DFT results

formula, space group, system, functional, remark, result
cubic GaSb, -, defect pair of a Be substitutional on Ga and H in an interstitial position, HSE06, -, binding energy (positive if they attract) (Fermi level at the valence band's top) 0.51 eV; binding energy (positive if they attract) (Fermi level at mid-gap) 0.51 eV; binding energy (positive if they attract) (between neutral defects) 1.26 eV
HfO4Si, No. 141, defect pair of a Ti substitutional on Hf and a Hf vacancy, PBE0, Ti_Hf–v_Hf(-5) may not be converged; v_Hf(-4) may not be converged, binding energy (positive if they attract) (Ti_Hf(-1) + v_Hf(-4) → Ti_Hf–v_Hf(-5)) -1.20 eV
HfO4Zr, No. 7, "defect pair of a Zr vacancy and H in an interstitial position, modeled as an ordered alloy", HSE06, v_Zr–H_i(-5) may not be converged; v_Zr can rearrange into a lower defect, binding energy (positive if they attract) (Fermi level at the conduction band's bottom) 0.15 eV
wurtzite GaN, No. 186, defect pair of a Li substitutional on Ga and a Si substitutional on Ga, HSE06, -, binding energy (positive if they attract) (Fermi level at the valence band's top) 0.31 eV; binding energy (positive if they attract) (Fermi level at mid-gap) 1.10 eV; binding energy (positive if they attract) (Fermi level at the conduction band's bottom) 1.10 eV; binding energy (positive if they attract) (between neutral defects) 3.33 eV
alpha-quartz O2Si, -, defect pair of a Hf substitutional on Si and F in an interstitial position, HSE06, the host may rearrange around Hf_Si–F_i(0); Hf_Si–F_i can rearrange into a lower defect; F_i can rearrange into a lower defect, binding energy (positive if they attract) (between neutral defects) 0.81 eV
diamond (C), -, defect pair of substitutional N and substitutional Si, HSE06, -, binding energy (positive if they attract) (N_C(+1) + Si_C(0) → N_C–Si_C(+1)) 1.25 eV; binding energy (positive if they attract) (N_C(0) + Si_C(0) → N_C–Si_C(0)) 1.27 eV; binding energy (positive if they attract) (N_C(-1) + Si_C(0) → N_C–Si_C(-1)) 1.69 eV
bixbyite In2O3, No. 206, defect pair of a Ti substitutional on In and an In vacancy, r2SCAN, the host may rearrange around Ti_In–v_In(+1), binding energy (positive if they attract) (Ti_In(+1) + v_In(0) → Ti_In–v_In(+1)) 0.57 eV
rutile O2Sn, No. 136, defect pair of a Zn substitutional on Sn and H in an interstitial position, r2SCAN, -, binding energy (positive if they attract) (Zn_Sn(-1) + H_i(+1) → Zn_Sn–H_i(0)) 1.00 eV; binding energy (positive if they attract) (Zn_Sn(-2) + H_i(+1) → Zn_Sn–H_i(-1)) 1.37 eV
monoclinic Ga2O3, -, defect pair of a Be substitutional on Ga and a Li substitutional on Ga, r2SCAN, -, binding energy (positive if they attract) (Be_Ga(0) + Li_Ga(0) → Be_Ga–Li_Ga(0)) 0.42 eV; binding energy (positive if they attract) (Be_Ga(-1) + Li_Ga(0) → Be_Ga–Li_Ga(-1)) 0.24 eV; binding energy (positive if they attract) (Be_Ga(-1) + Li_Ga(-1) → Be_Ga–Li_Ga(-2)) -0.03 eV; binding energy (positive if they attract) (Be_Ga(-1) + Li_Ga(-2) → Be_Ga–Li_Ga(-3)) -0.71 eV
hexagonal La2O3, -, defect pair of a Ge substitutional on La and an Y substitutional on La, r2SCAN, the host may rearrange around Ge_La–Y_La(-3), binding energy (positive if they attract) (Ge_La(-3) + Y_La(0) → Ge_La–Y_La(-3)) 0.15 eV
4H-CSi, No. 186, defect pair of a F substitutional on C and a P substitutional on Si, HSE06, -, binding energy (positive if they attract) (F_C(+2) + P_Si(+1) → F_C–P_Si(+3)) -0.36 eV; binding energy (positive if they attract) (F_C(+1) + P_Si(+1) → F_C–P_Si(+2)) 0.37 eV; binding energy (positive if they attract) (F_C(0) + P_Si(+1) → F_C–P_Si(+1)) 1.24 eV; binding energy (positive if they attract) (F_C(-1) + P_Si(+1) → F_C–P_Si(0)) 1.83 eV
rutile GeO2, P42/mnm, Al on Ge's site next to N on O's site, PBE0, Al_Ge–N_O(+3) has rearranged away from the named sites; the host may rearrange around N_O(+4), binding energy (positive if they attract) (Al_Ge(-1) + N_O(+4) → Al_Ge–N_O(+3)) 2.80 eV
monoclinic O2Zr, No. 14, defect pair of an Y substitutional on Zr and an Y substitutional on Zr, HSE06, -, binding energy (positive if they attract) (Fermi level at mid-gap) -0.15 eV; binding energy (positive if they attract) (Fermi level at the conduction band's bottom) -0.15 eV; binding energy (positive if they attract) (between neutral defects) 1.16 eV
wurtzite OZn, No. 186, defect pair of a Mg substitutional on Zn and a N substitutional on O, HSE06, the host may rearrange around Mg_Zn–N_O(+3); the host may rearrange around N_O(+3), binding energy (positive if they attract) (Fermi level at the valence band's top) -0.19 eV
rhombohedral LaAlO3, R-3c, Mg on Al's site next to a vacancy of La, HSE06, the host may rearrange around Mg_Al–v_La(0), binding energy (positive if they attract) (Mg_Al(0) + v_La(0) → Mg_Al–v_La(0)) 1.42 eV
ZrSiO4, I41/amd, F on O's site next to N on O's site, HSE06, the host may rearrange around F_O–N_O(-2); the host may rearrange around F_O(-1), binding energy (positive if they attract) (Fermi level at the host's own trapped electron's level) -0.19 eV
GaInO4Zn, No. 10, "defect pair of a Li substitutional on Zn and F in an interstitial position, modeled as an ordered alloy", PBE0, Li_Zn–F_i(+2) can rearrange into a lower defect; Li_Zn–F_i can rearrange into a lower defect; F_i(+1) can rearrange into a lower defect; F_i can rearrange into a lower defect, binding energy (positive if they attract) (Li_Zn(+1) + F_i(+1) → Li_Zn–F_i(+2)) 0.35 eV
wurtzite AlN, -, defect pair of a S substitutional on N and an Y substitutional on Al, r2SCAN, -, binding energy (positive if they attract) (S_N(+1) + Y_Al(0) → S_N–Y_Al(+1)) -0.33 eV; binding energy (positive if they attract) (S_N(0) + Y_Al(0) → S_N–Y_Al(0)) -0.15 eV
rock-salt MgO, -, defect pair of a B substitutional on Mg and a Li substitutional on Mg, r2SCAN, -, binding energy (positive if they attract) (B_Mg(+1) + Li_Mg(-1) → B_Mg–Li_Mg(0)) 1.03 eV; binding energy (positive if they attract) (B_Mg(0) + Li_Mg(-1) → B_Mg–Li_Mg(-1)) 0.35 eV
alpha-Al2O3, R-3c, Ca on Al's site next to a vacancy of Al, HSE06, Ca_Al–v_Al(+1) can rearrange into a lower defect; a lower state of Ca_Al–v_Al(+1) may be missing; Ca_Al–v_Al can rearrange into a lower defect; the host may rearrange around v_Al(+1); v_Al can rearrange into a lower defect, binding energy (positive if they attract) (Ca_Al(0) + v_Al(+1) → Ca_Al–v_Al(+1)) 1.78 eV
h-BN, P63/mmc, B on N's site next to a vacancy of N, HSE06, B_N–v_N(-1) has rearranged away from the named sites, binding energy (positive if they attract) (B_N(-1) + v_N(0) → B_N–v_N(-1)) 1.82 eV
zinc-blende GaAs, F-43m, Be on Ga's site next to C on As's site, HSE06, -, binding energy (positive if they attract) (Be_Ga(-1) + C_As(-1) → Be_Ga–C_As(-2)) -0.56 eV
monoclinic HfO2, P21/c, Sr on Hf's site next to Zr on Hf's site, r2SCAN, -, binding energy (positive if they attract) (Sr_Hf(-1) + Zr_Hf(0) → Sr_Hf–Zr_Hf(-1)) 0.04 eV; binding energy (positive if they attract) (Sr_Hf(-2) + Zr_Hf(0) → Sr_Hf–Zr_Hf(-2)) 0.04 eV
ZnTe, F-43m, Al on Zn's site next to Cl on Te's site, HSE06, the host may rearrange around Al_Zn–Cl_Te(0); Al_Zn–Cl_Te can rearrange into a lower defect; the host may rearrange around Cl_Te(-1), binding energy (positive if they attract) (Al_Zn(+1) + Cl_Te(-1) → Al_Zn–Cl_Te(0)) 0.66 eV